yttrium uranium carbide (YU₂C₃) (I4/mmm) by DFT (r2SCAN) → total spin moment 0.00 μB/formula unit
lanthanum manganese rhodium boride (La₂Mn₄RhB₄) (Fmmm) by mBEEF (remark: another spin order may be lower) → total magnetic moment per formula unit 7.13 μB
silver orthogermanate (P4₂/nmc) by DFT (r2SCAN) → magnetic moment 0.00 μB per formula unit
copper zinc oxide (Cu₂ZnO₄) (Fd3̄m) by r2SCAN+U → total magnetic moment 4.00 μB per formula unit
intermetallic Fe₃Pd₃Pt₂Ni₂ (Pm) by DFT (PBEsol) (remark: another spin order may be lower) → total magnetic moment 11.68 μB per formula unit
intermetallic CoFe₂Zn (P4mm) by hybrid DFT (HSE06) (remark: another spin order may be lower) → total magnetic moment 7.63 μB/formula unit
CoCu2Ni (Cm) by DFT (PBEsol) (remark: another spin order may be lower) → net magnetic moment 2.06 μB/formula unit
zinc cobalt oxide (Zn₂Co₃O₈) (P6₃mc) by r2SCAN+U → magnetic moment 0.00 μB/formula unit
intermetallic Ti₄Mo₂Mn₇ (R3̄m) by DFT (PBEsol) → total magnetic moment 0.00 μB per formula unit
YFe3GaBi (P-6m2) by DFT (r2SCAN) (remark: not the ground state) → net magnetic moment 6.80 μB per formula unit
Pd(BF4)F (P4/n) by DFT (r2SCAN) → total magnetic moment 0.00 μB per formula unit
sodium calcium gadolinium fluoride (NaCa₆GdF₁₆) (P6̄m2) by PBE0 (remark: the magnetic order is undecided) → total spin moment 7.00 μB/formula unit
cesium lithium cadmium sulfide (CsLiCd₂S₃) (Pmm2) by hybrid DFT (HSE06) → net moment per formula unit 0.00 μB
intermetallic NdZnIn₃ (I4mm) by mBEEF (remark: another spin order may be lower) → total spin moment per formula unit 3.56 μB
delafossite CrPdO₂ by rVV10 (remark: in its own antiferromagnetic order) → total spin moment per formula unit 0.00 μB
tantalum telluride (Ta₂Te₃) (C2/m) by r2SCAN+rVV10 → magnetic moment 0.00 μB/formula unit
B2 YAu (Pm-3m) by DFT (PBE) → total magnetic moment 0.00 μB per formula unit
Ag3ZrTe4 (Pm) by DFT (r2SCAN) → magnetic moment per formula unit 0.00 μB
FeCrB₂O₆ (R3̄) by r2SCAN+U → net magnetisation per formula unit 2.0 μB
intermetallic Rh₃InBi₂ (P6̄) by rev-vdW-DF2 → magnetic moment 0.00 μB/formula unit
sodium tin antimonide (NaSnSb) (R3m) by DFT (r2SCAN) → total magnetic moment 0.00 μB per formula unit
stannite Cu2ZnSiTe4 (I-42m) by DFT (r2SCAN) → magnetic moment 0.00 μB/formula unit
Ni2PdTe4 (Fd-3m) by DFT (r2SCAN) → net magnetic moment 0.41 μB per formula unit
intermetallic PtNi₂ (I4/mmm) by DFT (LDA) → net moment per formula unit 1.37 μB